Simulation summary

formula	space group	system	experiment	method	remark	result
CuAl0.75Ga0.25S2	I-42d, No. 122	disordered solid solution	-	HSE06 hybrid DFT	-	E_g to the CB edge at the BZ-boundary k-point (0, 0, 1) 3.27 eV
In4Te3	Pnnm, No. 58	(100) plane strained biaxially by -1.5%	-	r2SCAN meta-GGA	-	maximum distance from In to its first-shell neighbors 3.563 Å; strain perpendicular to the (100) plane 0.742 %
MgZr3Rh2	P4mm, No. 99	-	-	r2SCAN meta-GGA	-	formation enthalpy -0.51 eV atom⁻¹
CaYCuTeS2	Cmcm, No. 63	-	-	r2SCAN shifted to the HSE06 gap	-	refractive index along the a axis at 589 nm 2.75; index of refraction along b at a wavelength of 589 nm 2.76; refractive index n_c at 589 nm 2.84
C3H5LiO2	P21/c, No. 14	-	-	r2SCAN+rVV10	-	m_dh* 17 m0; effective density of states in the valence band at 300 K 1.8e+21 cm⁻³; valence-band separation E_v1 − E_v2 0.00 eV
AlGa4Sb3As2	R3m, No. 160	-	-	PET-OMat-S (machine-learned potential)	without LO-TO splitting	highest phonon wavenumber at q = 0 (without LO–TO splitting) 348 cm⁻¹
CuGa2AsS2	I-4m2, No. 119	missing S atom, under the most favorable growth conditions for the defect	-	r2SCAN with HSE06 band edges	-	E_f(q = 0, E_F = E_VBM) 2.12 eV; E_f(q = -1, E_F = E_VBM) 2.73 eV; E_f(q = -2, E_F = E_VBM) 3.89 eV
Cs4K3NaCl8	R-3m, No. 166	-	-	r2SCAN+rVV10	-	formation enthalpy -2.25 eV atom⁻¹
HfNb2Mo2	Cmcm	-	-	r2SCAN meta-GGA	-	volume-normalized absorption cross section of a small nanosphere in water (400–700 nm) 12 μm²/μm³; volume-normalized absorption cross section of a small nanosphere in water (700–1350 nm) 4.4 μm²/μm³
Zn2Si2P3Sb	C2, No. 5	at the lattice parameters of Cd2Si2P3Sb	-	r2SCAN0	-	calculated band gap 2.20 eV
CuSeO4·5H2O	P-1, No. 2	-	density 2.56 g/cm³	r2SCAN+rVV10	-	hull distance 0.0 meV per atom; cohesive energy (E_coh) 3.64 eV atom⁻¹; crystal density 2.70 g/cc
TaW3Mo2	P4/mmm, No. 123	-	-	EAM (force field)	-	Hill-averaged shear modulus G_H 125.9 GPa; Young's modulus E in the Hill approximation 326.0 GPa; C11 427.9 GPa; C12 183.5 GPa; C13 184.6 GPa; C33 426.0 GPa
Ba4As	Cm	-	-	r2SCAN+rVV10	-	mean Bader atomic volume of barium 50.6 Å3; mean Bader atomic volume of arsenic 43.8 Å3
Na8ZrP4	Fd-3m, No. 227	-	-	r2SCAN meta-GGA	-	hull distance 0.0 meV per atom; cohesive energy (E_coh) 2.80 eV atom⁻¹; crystal density 2.11 g/cc
chalcopyrite MgSiAs2	I-42d	Si on Mg's site	-	HSE06 hybrid DFT	-	charge-state transition level (2+/+) referenced to the VBM 1.04 eV; charge-state transition level (2+/+) under the CBM 0.77 eV; charge-state transition level (+/0) referenced to the VBM 1.27 eV; charge-state transition level (+/0) under the CBM 0.54 eV
TaN	P-62m	-	-	DFT-LDA	doubtful: the average over energy may be far from the value at the Fermi level itself, and can even change the other way	density of states N(E) averaged over approximately E_F ± 0.2 eV 0.104 states/eV per atom
C18H20N4O8	P-1	-	-	r2SCAN+rVV10	-	single-crystal elastic constant C44 5.2 GPa; single-crystal elastic constant C55 10.6 GPa; single-crystal elastic constant C66 7.0 GPa; single-crystal elastic constant C14 3.7 GPa; single-crystal elastic constant C15 -0.2 GPa; single-crystal elastic constant C16 -1.8 GPa
Mn2Ga3	P-3m1, No. 164	-	-	r2SCAN meta-GGA	-	saturation magnetization 0.96 T; electron spin polarisation at ε_F -33 %
MnTi2Te4	C2/m, No. 12	-	-	r2SCAN with spin–orbit coupling	-	μ_orb of Ti (spins ∥ b) -0.004 μ_B
MgCuZn3	R3m, No. 160	-	-	r2SCAN meta-GGA	-	calculated band gap 0.00 eV
CaGa2S4	P21/c	-	-	r2SCAN meta-GGA	-	hull distance 0.0 meV per atom; cohesive energy (E_coh) 4.11 eV atom⁻¹; crystal density 3.21 g/cc
amorphous Ge20Sb5S48Te27	-	-	-	r2SCAN+rVV10	a learned potential made the glass	vibrational specific heat (harmonic, T = 500 K) 0.342 J g⁻¹ K⁻¹; vibrational specific heat (harmonic, T = 600 K) 0.346 J g⁻¹ K⁻¹
MgHgO2	R-3m	+2% uniaxial strain along [1-100], other dimensions held	-	HSE06 hybrid DFT	-	average nearest-neighbour interatomic distance 2.021 Å; shortest bond length from Mg to its first coordination sphere 2.130 Å; maximum distance from Mg to its first-shell neighbors 2.156 Å
Sc3Ni8Au	R3m, No. 160	-	-	r2SCAN meta-GGA	-	highest Γ-point phonon frequency without LO–TO splitting 347 cm⁻¹; minimum optical vibrational frequency 86 cm⁻¹; Sc vibrational wavenumber (in phase with its own images) 208.4 cm⁻¹
Cu2In2TeS3	C2, No. 5	missing Cu atom, under the most favorable growth conditions for the defect	-	r2SCAN with HSE06 band edges	-	midgap formation energy 0.35 eV
Y2Mn2GeSiC	Cm, No. 8	-	-	r2SCAN meta-GGA	-	normalized volume derivative of the magnetic moment, (V/M)(dM/dV) 1.39; bulk modulus of elasticity 96.5 GPa
CaY2Mg2	Cmcm	-	-	r2SCAN meta-GGA	-	single-crystal elastic constant C44 5.1 GPa; single-crystal elastic constant C55 33.0 GPa; single-crystal elastic constant C66 33.6 GPa
spinel MnFe2O4	Fd-3m	-	refractive index 2.3 (jacobsite, at 589 nm)	HSE06, on the structure from r2SCAN+U, of the electrons alone, at long wavelengths	-	birefringence magnitude 0.000; refractive index n 2.308
InNpO4	Cmmm, No. 65	-	-	r2SCAN meta-GGA	-	electron effective mass along the a axis 2.5 m0; electron effective mass along the b axis 2.9 m0; electron effective mass along c 7.6 m0
TlAgGa2Cl8	R-3, No. 148	-	-	r2SCAN+rVV10	-	mean Bader effective charge Q_B of Tl 0.81 e; mean Bader effective charge Q_B of Ag 0.66 e; mean Bader effective charge Q_B of Ga 1.64 e; mean Bader effective charge Q_B of Cl -0.60 e
BiAlF6	R-3	-	-	r2SCAN meta-GGA	-	formation enthalpy -3.19 eV atom⁻¹
NaF(001)–Ag(111) interface	-	-	-	r2SCAN+rVV10	this method failed a lab check: a work of adhesion's change between two substrates	work of separation 0.36 J m-2; effective work of adhesion min(W_sep, 2γ_metal) 0.36 J m-2; contact angle 135 deg